First-principles data

[r²SCAN] BeAlB in F-43m: total magnetic moment per atom = 0.00 μB/atom
[r2SCAN+U] Ra2TiMoO6 in I4/mmm: total magnetic moment per atom = 0.00 μB/atom
[vdW-DF3-opt2] SbTeBr in P3m1: total magnetic moment per atom = 0.00 μB/atom
[r2SCAN+U+rVV10] VO(AsO4) in P4/n: total magnetic moment per atom = 0.00 μB/atom
[r2SCAN+rVV10] Cs2HfCl4F2 in C2/m: total magnetic moment per atom = 0.00 μB/atom
[r²SCAN] ScPd6Bi in Fm-3m: total magnetic moment per atom = 0.00 μB/atom
[vdW-DF3-opt2] monoclinic zirconium oxide: total magnetic moment per atom = 0.00 μB/atom
[r²SCAN] Li2UZrSe4 in R-3m (remark: the magnetic order is undecided): total magnetic moment per atom = 0.38 μB/atom